DFT results

crystal	symmetry	theory	result
AsHf13Lu3Te31	P3m1, No. 156	r2SCAN meta-GGA	M_tot per f.u. 0.00 μ_B
strontium ruthenium cadmium oxide (Sr2RuCdO6)	C2/m, No. 12	PBEsol+SOC	total magnetic moment per formula unit 1.98 μB